## BaMgSe2 [R-3m]
HSE06@PBE results
theoretical Eg (direct): 2.750 eV